Computed values

Calculations on NaAuCO3 (C2/c, No. 15) with r2SCAN yield a formation enthalpy of -1.3 eV atom⁻¹.
Calculations on KCuHfS3 (Cmcm, No. 63) with r2SCAN yield a formation enthalpy of -1.5 eV atom⁻¹.